Simulation summary

DFT-HSE06 gives K2SiAs2 [#72] a magnetic moment per atom of 0.00 μB/atom.
r²SCAN+rVV10 predicts that LaTl3Te3 [#161] has a magnetic moment per atom of 0.00 μB/atom.
DFT-r2SCAN gives Sn2BaP2 [#166] a magnetic moment per atom of 0.00 μB/atom.
r²SCAN+rVV10 predicts that InSn2Te4 [R-3m] has a magnetic moment per atom of 0.00 μB/atom.
r²SCAN+rVV10 gives NaCaIBr2 [Cmcm] a magnetic moment per atom of 0.00 μB/atom.
DFT-r2SCAN gives MgTa2C [P63/mmc] a magnetic moment per atom of 0.00 μB/atom.
DFT-r2SCAN gives CrNiK6S6 [#8] a magnetic moment per atom of 0.00 μB/atom.
r²SCAN+U+rVV10 predicts that tetragonal VPbO3 has a magnetic moment per atom of 0.00 μB/atom.
DFT-r2SCAN predicts that AgO [#216] (remark: the magnetic order is undecided) has a magnetic moment per atom of 0.45 μB/atom.
rev-vdW-DF2 gives Bi4PbTe7 [#164] a magnetic moment per atom of 0.00 μB/atom.
DFT-r2SCAN predicts that Ru4VGdSi3 [#129] has a magnetic moment per atom of 0.00 μB/atom.
DFT-PBE predicts that Pb3WO6 [Cmc21] has a magnetic moment per atom of 0.00 μB/atom.
r²SCAN+rVV10 gives TiO3H2 [#46] a magnetic moment per atom of 0.00 μB/atom.
DFT-PBE gives Cu3Co2La [#191] a magnetic moment per atom of 0.32 μB/atom.
DFT-PBEsol predicts that Co3Sc2Si5 [#128] has a magnetic moment per atom of 0.00 μB/atom.
DFT-r2SCAN predicts that orthorhombic perovskite AlScO3 has a magnetic moment per atom of 0.00 μB/atom.
r²SCAN+rVV10 predicts that FeAgK2Cl6 [#14] has a magnetic moment per atom of 0.00 μB/atom.
DFT-r2SCAN predicts that PmCuSi [I41md] (remark: 4f moments left out) has a magnetic moment per atom of 0.04 μB/atom.
DFT-r2SCAN predicts that TeO3 [#182] has a magnetic moment per atom of 0.00 μB/atom.
DFT-r2SCAN gives In2Ru2AcB [#143] a magnetic moment per atom of 0.00 μB/atom.
r²SCAN+U predicts that Mn7SiO16 [#13] (remark: the magnetic order is undecided) has a magnetic moment per atom of 0.12 μB/atom.
DFT-PBEsol predicts that PdMg2H2 [#139] has a magnetic moment per atom of 0.00 μB/atom.
DFT-r2SCAN predicts that RuC2N2 [#162] has a magnetic moment per atom of 0.00 μB/atom.
DFT-HSE06 predicts that Sn2ZnSrO6 [#12] has a magnetic moment per atom of 0.00 μB/atom.